DFT results

Rb2CdAsH (space group P21/m)
functional: r2SCAN+rVV10 shifted to the HSE06 gap
theoretical absorption onset energy minus bandgap: 0.17 eV
direct-transition absorption onset at α = 10 × 10⁴ cm⁻¹: 2.37 eV
direct absorption coefficient at 589 nm: 0.00 per μm
ideal PCE at 0.5 μm absorber thickness (direct transitions only): 16.2 %

Cu1 Sn2 Te3 (space group Immm, no. 71)
functional: PET-OMat-S (machine-learned potential)
bulk elastic modulus: 49 GPa

Au2 Co1 La5 (space group Pbam, no. 55)
functional: r²SCAN
magnetic moment: 0.0 μB/atom

orthorhombic LuFeO3, temperature: 600 K
functional: r2SCAN+U
third- to second-order force ratio F3/F2 in percent at classical thermal displacements: 20
four-phonon share of heat-carrying phonon scattering in per cent: 20
100 × κC/(κP + κC): 27

Cr4 F11 O1 (space group P-1, no. 2)
functional: r2SCAN+U
hole effective mass at 3° from the b axis: 50 mₑ

Zn2GeSiN4 (space group P21), at 300 K
functional: r²SCAN
phonon thermal conductivity in the a direction inside one 100 nm grain: 10 W/(m·K)
phonon thermal conductivity in the b direction inside one 100 nm grain: 13 W/(m·K)
intragrain lattice thermal conductivity along c for a grain size of 100 nm: 11 W/(m·K)

C1 Cr1 Hf1 N1 (space group P2_1/c, no. 14)
functional: GAM
magnetic moment: 0.7 μB/atom

Al3 Cu1 Hf1 Ir2 Zr2 (space group Amm2, no. 38)
functional: r²SCAN
shear elastic modulus: 75.5 GPa
Young's modulus (Y): 196 GPa
Poisson ratio (ν): 0.30
calculated density: 9.69 g/cm³
bulk modulus of elasticity: 164 GPa
universal anisotropy: 1.2

2H-CuAlO2 (space group P63/mmc)
functional: r²SCAN
thermal expansion coefficient along the a axis at 300 K: 8.5 ×10⁻⁶ K⁻¹
coefficient of linear thermal expansion (CLTE) parallel to b at 300 K: 8.5 ×10⁻⁶ K⁻¹
linear thermal expansion coefficient along the c axis at 300 K: 2.1 ×10⁻⁶ K⁻¹
expt.: CuAlO2 (delafossite, R-3m): linear thermal expansion coefficient 11 10⁻⁶/K (along a), linear thermal expansion coefficient 4.1 10⁻⁶/K (along c)

Be1 S2 Zn1 (space group R3m, no. 160), +0.8% biaxial strain parallel to (0001)
functional: r2SCAN-L
atomic volume: 17 Å³/atom

Au1 Ca1 Li3 (space group I4mm, no. 107)
functional: SOGGA
atomic volume: 22 Å³/atom

SnNS (space group P21/c)
functional: r2SCAN + SOC
Seebeck coefficient at zero doping and 900 K with 1/τ(E) ∝ DOS(E): -170 μV/K

RbNa2HfCl8 (space group P2/m)
functional: r2SCAN+rVV10
DOS at EF with SOC: 0.05 per eV per atom
E_coh with spin-orbit coupling: 3.63 eV per atom

MnH2I2 (space group C2/m)
functional: HSE
theoretical minimum direct energy gap: 4.07 eV
theoretical fundamental gap including spin–orbit effects: 2.95 eV

Al8 Nb3 Y1 (space group R3m, no. 160)
functional: r2SCAN+SOC
DOS near EF (about ±0.4 eV): 0.435 states/eV per atom

Ca2 Ni2 Zn1(100) slab (space group Immm, no. 71), slab thickness = 6.1 Å
functional: HSE
remark: doubtful: it includes the strain energy of another functional's geometry
surface formation energy: 0.9 J/m2